Simulation summary

PdNi5 (space group P-3m1) by MACE-MPA-0 (machine-learned potential) -> unit cell volume (6 atoms) 70.91 Å³, volume per atom 11.82 Å³
cubic YPb3 (space group Pm-3m, #221) by AM05 -> cell volume (4 atoms) 111.4 Å³, volume per atom 27.85 Å³
RuTaCN (space group P63mc) by GGA-PBEsol -> unit cell volume 85.14 Å³, number of formula units Z 2
cubic IrPTe (space group P213, #198) by LAK -> volume of the unit cell (12 atoms) 229.4 Å³
rhombohedral Ti2ReTc5 (space group R-3m, #166) by r²SCAN -> cell volume (hexagonal axes, Z = 3) 349.7 Å³, volume per atom 14.57 Å³
zinc-blende CdTe (space group F-43m) by GGA-PBE -> conventional cell volume (8 atoms) 292.6 Å³, volume per atom 36.58 Å³
tetragonal Mg5ZnSe (space group P4/mmm, #123) by AM05 -> volume of the conventional unit cell 152.4 Å³, number of formula units Z 1
cubic KNa3Br4 (space group Pm-3m, #221) by LDA -> volume of the unit cell (8 atoms) 213.9 Å³